GaInNAs [R3m] by r2SCAN -> unit-cell volume (hexagonal axes, 24 atoms) 457.8 Å³